Computed values

Formula	Space group	Functional	Lightness (L*)	CIELAB a*	CIE b*	CIELAB chroma C*
CuAsSe	Pnma	DFT (r2SCAN)	69	0.00	2	2
intermetallic FeNi2Pt	#119	DFT (r2SCAN)	85	0.00	0.00	1
intermetallic ScAg2Ga	#194	DFT (r2SCAN)	77	0.00	0.00	0.00
Ta2PtTe6	C2/m	r2SCAN+rVV10	69	1	1	2
Sc4AuC2As	P-6m2	DFT (r2SCAN)	78	-4	-1	4
SrZrPt2	P4/mmm	DFT (r2SCAN)	76	0.00	5	5
intermetallic Ca4Ga2Sn5	#10	DFT (r2SCAN)	78	-1	3	3
intermetallic Pd4Cu3Ag	#123	DFT (r2SCAN)	81	0.00	4	4